First-principles data

DFT-r2SCAN gives Rh3Fe8Mn (space group #47) a unit cell volume (12 atoms) of 153.6 Å³.
r2SCAN+rVV10 predicts that AlCuIrHf (space group #44) has a unit cell volume of 121.2 Å³ and a number of atoms in the cell of 8.
DFT (LDA) gives L12 Pt3Zn a cell volume (Z = 1) of 57.29 Å³.
DFT-r2SCAN gives Al2FeCr3 (space group #99) a conventional cell volume of 78.72 Å³ and a number of formula units Z of 1.
vdW-DF2 predicts that CdNa2Ge2Se6 (space group #9) has a conventional cell volume of 1338 Å³ and a number of atoms in the cell of 44.
optB88-vdW gives NiSi2 (space group #225) a cell volume V of 165.1 Å³ and a number of formula units Z of 4.
DFT-PBEsol predicts that Bi3Sc4Se (space group #65) has a volume of the conventional unit cell of 392.8 Å³ and a number of atoms in the cell of 16.
PET-OMAD-S (machine-learned potential) predicts that MoVTi3C5 (space group #8) has a cell volume of 193.5 Å³, a number of formula units Z of 2 and a volume per atom of 9.674 Å³.
DFT-PBE predicts that Ru2GeSi (space group P21/m) has a volume of the conventional unit cell of 114.9 Å³, a number of atoms in the cell of 8 and a volume per atom of 14.36 Å³.
DFT-r2SCAN predicts that Ga2NSb (space group #26) has a cell volume of 149.8 Å³ and a number of formula units Z of 2.
rVV10 gives NbMo3Se8 (space group P-6m2) a volume of the conventional unit cell of 260.5 Å³ and a number of formula units Z of 1.
r2SCAN+rVV10 gives NbSnF6 (space group #14) a unit-cell volume (32 atoms) of 457.9 Å³ and a volume per atom of 14.31 Å³.
vdW-DF predicts that Ga4Na (space group #139) has a volume of the unit cell of 230.0 Å³ and a number of atoms in the cell of 10.
MACE-MPA-0 (machine-learned potential) gives low cristobalite (SiO2) a volume of the unit cell of 186.1 Å³ and a number of formula units Z of 4.
DFT (LDA) gives Ca5OSe4 (space group #119) a unit-cell volume of 564.6 Å³, a number of atoms in the cell of 20 and a volume per atom of 28.23 Å³.
DFT-r2SCAN predicts that Os2PrSi2 (space group #139) has a unit cell volume of 176.0 Å³ and a number of formula units Z of 2.
DFT-HSE06 predicts that RhCo3Ni2Al6 (space group I4/mmm) (remark: doubtful) has a unit cell volume (24 atoms) of 292.8 Å³.
DFT-HSE06 gives InNiCoSb (space group #51) (remark: doubtful) a cell volume V (Z = 2) of 140.8 Å³ and a volume per atom of 17.60 Å³.
PET-OMat-S (machine-learned potential) predicts that ScAuGe (space group F-43m) has a unit cell volume (12 atoms) of 248.9 Å³.
PET-OMat-S (machine-learned potential) gives Al4CdNi (space group #12) a volume of the unit cell (12 atoms) of 216.7 Å³ and a volume per atom of 18.06 Å³.
r2SCANh predicts that In2CuAsTe2 (space group #119) has a conventional cell volume (12 atoms) of 354.6 Å³.
MACE-MPA-0 (machine-learned potential) gives ordered Mg0.5Cd0.5SiS3 (space group #146) a volume of the conventional unit cell (hexagonal axes) of 562.3 Å³ and a number of atoms in the cell of 30.
r2SCAN+D4 gives SbBr3Cl6 (space group C2) a volume of the conventional unit cell (Z = 2) of 765.6 Å³.
AM05 predicts that Hg2GeSiAs4 (space group #82) has a volume of the conventional unit cell of 396.1 Å³ and a number of formula units Z of 2.